Formula & Symmetry & Theory & Highest phonon frequency [cm-1] & Highest longitudinal phonon frequency at gamma [cm-1] & Mean phonon frequency [cm-1] & Debye temperature of the mean phonon frequency [K] & Widest phonon gap [cm-1] & Zero point energy [meV/atom] \\
\hline
Na8SnSb4 & Fd-3m & r2SCAN+rVV10 & 204 & 204 & 120 & 229 & 0 & 22.2 \\
RbMgBO3 & P213 & r²SCAN & 1391 & 1391 & 453 & 869 & 366 & 84.3 \\